First-principles data

r2SCAN predicts that La1 O12 Sr3 Ta3 (space group R3m) has a theoretical density of 7.57 g/cc.
HSE06 predicts that Ba4Lu4HfO12 (space group P-3) has a theoretical minimum direct band gap of 5.45 eV.
PBEsol+SOC predicts that FeCo4Si2 (space group R-3m) has a net spin moment of 0.6 μB per atom.
r2SCAN gives F6 Ir1 Sr1 (space group P-1) a fully spin-polarised energy range at the top of the valence band of 0.25 eV and an opposite-spin CBM relative to the overall CBM of 2.60 eV.
HSE06 gives ordered CdGeAs₀.₅P₁.₅ (space group C2) a theoretical minimum direct band gap of 1.35 eV.
r2SCAN predicts that Cu2 Mg1 O8 P2 (space group P1) has a convex hull distance ΔE_hull of 4 meV atom⁻¹, an atomization energy per atom of 5.06 eV per atom and a theoretical density of 3.98 g/cc.
r2SCAN+rVV10 predicts that a Cd1 Pb1 Pd2(110) slab (space group Fm-3m) has a surface energy γ of 1.0 J m⁻².
r2SCAN+U predicts that DyCr(BO3)2 (space group R-3) has a shear modulus of 79 GPa and an elastic modulus of 208 GPa.
HSE06 predicts that an Ag substitutional on Al in amorphous Al₄₀O₆₀ (mean over sites) (remark: this method failed its lab check; a learned potential made the glass; only 1 of 6 sites gave a value) has an effective U for charge state 0 of 1.87 eV.
r2SCAN predicts that As1 Li1 O5 Ti1 (space group Pnma) has a K0 of 101 GPa.
r2SCAN predicts that Ag1 Mg2 (space group P-62m) has an average Bader volume of Mg of 8.0 Å3 and an average Bader volume of Ag of 42.7 Å3.
OFR2 predicts that Ca2 O5 Zn3 (space group R3m) has an effective mass of electrons of 0.24 mₑ.